DFT results

cubic InRhHo4 in F-43m, no. 216 by r²SCAN => mean Bader basin volume (Ho) 22.0 Å³, mean Bader basin volume (Rh) 31.8 Å³, mean Bader basin volume (In) 34.1 Å³
orthorhombic TiSm2O5 by r²SCAN => mean Bader basin volume (Sm) 15.4 Å³, mean Bader basin volume (Ti) 7.7 Å³, mean Bader basin volume (O) 15.1 Å³
tetragonal AlZn3Y in I4mm, no. 107 by r²SCAN => mean Bader basin volume (Y) 16.9 Å³, mean Bader basin volume (Zn) 19.7 Å³, mean Bader basin volume (Al) 14.4 Å³
monoclinic RuTi4Hf in C2/m, no. 12 by r²SCAN => mean Bader basin volume (Hf) 18.4 Å³, mean Bader basin volume (Ti) 14.1 Å³, mean Bader basin volume (Ru) 27.5 Å³
tetragonal Au2BaF8 in I422, no. 97 by r²SCAN => mean Bader basin volume (Ba) 24.9 Å³, mean Bader basin volume (Au) 17.6 Å³, mean Bader basin volume (F) 15.9 Å³
trigonal Al6Au3Co in P3m1, no. 156 by r²SCAN => mean Bader basin volume (Co) 24.3 Å³, mean Bader basin volume (Au) 31.1 Å³, mean Bader basin volume (Al) 7.5 Å³
Li2CeMoO4 in I-4m2 by r²SCAN+U => mean Bader basin volume (Li) 3.6 Å³, mean Bader basin volume (Ce) 17.0 Å³, mean Bader basin volume (Mo) 13.1 Å³, mean Bader basin volume (O) 15.5 Å³
Na3SrEu2BiSb2 in Amm2 by r²SCAN+rVV10 => mean Bader basin volume (Na) 10.2 Å³, mean Bader basin volume (Sr) 22.9 Å³, mean Bader basin volume (Eu) 25.6 Å³, mean Bader basin volume (Bi) 62.8 Å³, mean Bader basin volume (Sb) 55.6 Å³
monoclinic MoCa3O6 in C2/m, no. 12 by r²SCAN => mean Bader basin volume (Ca) 12.0 Å³, mean Bader basin volume (Mo) 8.3 Å³, mean Bader basin volume (O) 14.3 Å³
orthorhombic YSeS in Immm, no. 71 by r²SCAN => mean Bader basin volume (Y) 14.6 Å³, mean Bader basin volume (Se) 29.2 Å³, mean Bader basin volume (S) 28.1 Å³
monoclinic Li3TeO4H in P21/m, no. 11 by r²SCAN+rVV10 => mean Bader basin volume (Li) 3.0 Å³, mean Bader basin volume (H) 2.8 Å³, mean Bader basin volume (Te) 20.0 Å³, mean Bader basin volume (O) 17.5 Å³
orthorhombic C6H3N5O6 in Pca21, no. 29 by r²SCAN+rVV10 => mean Bader basin volume (C) 9.3 Å³, mean Bader basin volume (H) 5.3 Å³, mean Bader basin volume (O) 15.8 Å³, mean Bader basin volume (N) 7.9 Å³